| Crystal | Symmetry | Theory | Result | measured |
|---|---|---|---|---|
| K₂NaOI | Cmcm | r²SCAN+rVV10 | ρ_calc 2.74 g/cc; E_coh per atom 2.83 eV per atom | - |
| CsYO₂ | P6₃/mmc | DFT-r2SCAN | ε_∞ 3.82; min. optical phonon freq. (Γ point) 45 cm^-1; wavenumber of the highest vibrational mode at the Brillouin zone center with TO–LO splitting 499 cm^-1; mean polar phonon frequency 181 cm^-1; ionic contribution to the static dielectric constant 12.3 | - |
| chalcopyrite silver thioaluminate | - | DFT-HSE06 | theoretical band gap 3.17 eV | band gap = 3.13 eV (chalcopyrite) |
| LiSrPo3 | Cmcm | r²SCAN+rVV10 | spectral width of the transparent region above the lowest plasmon frequency 0.05 eV; hyperbolic bandwidth 2.28 eV; metric chroma (C*) 46; perceptual lightness L* 83; a* (CIE 1976 L*a*b*) -9; b* (yellowness/blueness) 45 | - |